Simulation summary

BaMg6Au4 (#187) | r²SCAN | main component Vzz of the EFG tensor at Ba: -1.66 ×10²¹ V/m² | EFG asymmetry parameter η at the Ba site: 0.00 | modulus of the barium nuclear quadrupole coupling e²Qq/h: 9.48 MHz | Ba NQR frequency ν_NQR (highest line): 4.74 MHz
Ag3BS3 (#15) | r²SCAN | nearest-neighbour B–S distance: 1.82 Å | nearest-neighbour Ag–S distance: 2.48 Å
C6H12Se2 (P-1) | rVV10 | V/N: 10 Å³/atom
Sc4N (C2/c) | r²SCAN | formation energy from the elements: -0.8 eV atom⁻¹
PtGaTaO6 (P42nm), (100) surface, ending in 3 O over PtGaTa, from the bulk band edges | HSE06 | surface electron affinity χ: 5.9 eV
Sr8Cr3N8 (#12) | HSE06 | calculated smallest direct band-gap energy Eg,dir: 0.54 eV
La2Ru3Pd4 (#69) | HSE06 | average DOS within approximately ±0.2 eV of the Fermi level: 0.506 states/eV per atom
Y4MgNi (#216) | r²SCAN | average QTAIM atomic volume of Y: 23.3 Å³ | average QTAIM atomic volume of Mg: 29.1 Å³ | average QTAIM atomic volume of Ni: 32.9 Å³
Ba2TiS4 (#14) | r2SCAN+rVV10 | ⟨q_Bader⟩(Ba): 1.50 e | ⟨q_Bader⟩(Ti): 1.78 e | ⟨q_Bader⟩(S): -1.20 e
ZnRh2Se4 (Fd-3m), temperature: 300 | Boltzmann equation in r2SCAN | directionally averaged lattice contribution to the thermal conductivity at room temperature (DFT, r2SCAN): 14.0 W/m-K | minimum principal component of κph(300 K) from the BTE at the r²SCAN level: 14.00 W/m-K | ratio of maximum to minimum directional lattice thermal conductivity at room temperature from the Boltzmann transport equation with the r2SCAN functional: 1.00 | average relative linewidth ⟨Γ/ω⟩ at room temperature from the r2SCAN phonon Boltzmann equation: 0.70 % | wave-like tunneling fraction of the lattice thermal conductivity at room temperature from the Boltzmann transport equation with r2SCAN: 1.79 %
ScZr2Ni4Ge2Si2 (#71) | r²SCAN | real part of the dielectric function at 633 nm: 6.7 | imaginary part of the dielectric constant at a wavelength of 633 nm: 20
Y2ScZnC (P4/mmm) | r²SCAN | λ at the reflectance dip: 610 nm | R at the reflectance dip: 37 %